NaTh2Ga2Ge2N2 in R-3m; r2SCAN+rVV10; cell volume V (hexagonal axes) 551.3 Å³; number of formula units Z 3
monoclinic CuSe in C2/m, no. 12; LDA (remark: doubtful: it relaxed to a cell whose proportions differ from the given one's by over 8%); cell volume V (Z = 4) 124.6 Å³
trigonal BaCa2I6 in P-31m, no. 162; r2SCAN+rVV10; cell volume V 403.7 Å³; number of formula units Z 1
AgAlO2 in P63/mmc; r2SCAN; cell volume V 87.92 Å³; number of formula units Z 2; volume per atom 10.99 Å³
Hf2Ti2Ru in R-3m; SCAN+rVV10; cell volume V (hexagonal axes, Z = 3) 263.3 Å³; volume per atom 17.55 Å³
tetragonal BeNiO2 in P42/mmc, no. 131; r2SCAN; cell volume V 65.76 Å³; number of formula units Z 2
GaAl3N4 in P-43m; PBE; cell volume V 88.64 Å³; number of atoms in the cell 8
orthorhombic CsKLi2Cl4 in Cmmm, no. 65; PBEsol; cell volume V 458.9 Å³; number of atoms in the cell 16
orthorhombic SrCu2O3 in Cmmm, no. 65; CHGNet 0.3.0 (machine-learned potential); cell volume V 162.2 Å³; number of atoms in the cell 12
monoclinic Pb3Bi(PO4)3 in Cc, no. 9; HSE06; cell volume V (76 atoms) 1153 Å³; volume per atom 15.17 Å³
tetragonal Tb2Au2In in P4/mbm, no. 127; r2SCAN; cell volume V (10 atoms) 234.3 Å³; volume per atom 23.43 Å³
monoclinic Li2SnS3 in Cc, no. 9; r2SCAN; cell volume V 530.2 Å³; number of formula units Z 4; volume per atom 22.09 Å³
KNbO3 in P4mm; r2SCAN; cell volume V (Z = 1) 64.91 Å³; volume per atom 12.98 Å³
monoclinic In2Ga2Se5Te in Cm, no. 8; r2SCAN+D3(BJ); cell volume V (20 atoms) 536.6 Å³
CH3Cl in P21/c; r2SCAN+D3(BJ); cell volume V 240.9 Å³; number of formula units Z 4
tetragonal Au5Cu3 in I4mm, no. 107; PBEsol; cell volume V 239.7 Å³; number of formula units Z 2